DFT results

Task: estimate the r2SCAN+rVV10 result for BiCdSr2Sb (Cmc21, #36).
Answer: hole mass (along c) 0.20 m_e, hole mass (along a) 0.58 m_e and hole mass (along b) 0.66 m_e

Q: What does r2SCAN give for Au2Sr3 (R-3, #148)?
A: The resistivity times mean free path along worst axis is 42.8 ×10⁻¹⁶ Ω m².